Computed values

- sigma-phase Ta$_{2}$Al: PET-OMAD-S (machine-learned potential) unit cell volume (30 atoms) 501.1 Å³
- PtTeClF (P-1): vdW-DF-cx volume of the conventional unit cell 164.3 Å³, number of formula units Z 2